Calculated properties

Ta$_4$Nb (R$\bar{3}$m)
functional: HSE03
cell volume V (hexagonal axes): 270.8 Å³
number of formula units Z: 3
volume per atom: 18.05 Å³

NiRu (P4/mmm)
functional: rSCAN
cell volume V (2 atoms): 24.09 Å³
volume per atom: 12.04 Å³

HfWSiGe (Pmmm)
functional: MACE-MPA-0 (machine-learned potential)
cell volume: 65.66 Å³
number of atoms in the cell: 4

NaLaTi2O6 (Fm-3m)
functional: MACE-MPA-0 (machine-learned potential)
unit cell volume (Z = 4): 476.0 Å³

Sr2AuSb (Fm-3m)
functional: r2SCANh
unit cell volume: 490.6 Å³
number of formula units Z: 4

V$_4$CrMo$_3$ (Fmmm)
functional: HSE06
unit cell volume (Z = 4): 437.5 Å³

Nb$_3$TaMo$_4$ (P4/mmm)
functional: PBEsol
unit cell volume: 130.5 Å³
number of formula units Z: 1
volume per atom: 16.31 Å³

ScRh$_3$C (Pm$\bar{3}$m)
functional: r2SCAN
cell volume (Z = 1): 67.63 Å³